DFT results

Formula  Symmetry  Method  Remark  Ratio of bulk to shear moduli (K/G)  Longitudinal elastic wave velocity (vl) [km s⁻¹]  Sound velocity vT (shear mode) [km s⁻¹]  Debye sound velocity vD [km s⁻¹]  Characteristic Debye temperature Θ [K]  Minimum lattice contribution to the thermal conductivity [W m-1 K-1]
2H-AgInO2  -  r2SCAN  -  3.98  4.87  2.11  2.39  290  0.84
BaSrAu2Sb2  P-3m1  r2SCAN+rVV10  metallic, and in good metals electrons carry most of the heat  1.69  3.47  2.00  2.22  215  0.44
Hf7P4  C2/m  r2SCAN  metallic, and in good metals electrons carry most of the heat  1.99  4.74  2.60  2.90  330  0.81
Ba2Cr2Ti4O13  C2/m  r2SCAN+U  -  1.89  7.04  3.92  4.36  559  1.5
Pr2Co2SiC  Immm  r2SCAN  metallic, and in good metals electrons carry most of the heat  2.71  4.79  2.38  2.67  303  0.77
C18H22N4O8  P-1  r2SCAN+rVV10  -  2.23  4.28  2.27  2.54  367  1.2
Pd2AgSn  Fm-3m  r2SCAN  metallic, and in good metals electrons carry most of the heat  5.36  4.06  1.57  1.78  207  0.61
Y4Fe4In  C2/m  r2SCAN  metallic, and in good metals electrons carry most of the heat  2.22  4.17  2.21  2.47  264  0.61